Simulation summary

orthorhombic CaN4 [No. 65] | r2SCAN | atomic volume 18 Å3/atom
monoclinic Br2IPb [No. 12] | r²SCAN+rVV10 | atomic volume 40 Å3/atom
tetragonal CuSb [No. 129], non-spin-polarized | r²SCAN+rVV10 | atomic volume 21 Å3/atom
rhombohedral CaCu3 [No. 166] | r²SCAN+SOC | atomic volume 18 Å3/atom